First-principles data

- Li2CaAg3 (P-3m1): PET-OMat-S (machine-learned potential) (remark: doubtful: the cell and its end members may not have kept one structure) energy relative to the composition-weighted average of LiAg and CaAg in their Pm-3m forms 21.4 meV/atom